Simulation summary

crystal; theory; high-frequency dielectric constant; ε_ion; n; birefringence Δn; sub-bandgap reflectance; electronic dipole polarizability [Å³ per formula unit]
α-(UO₂)₂(C₂O₄)(OH)₂·2H₂O; r2SCAN and r2SCAN+rVV10; 3.01; 3.38; 1.73; 0.223; 0.072; 24.0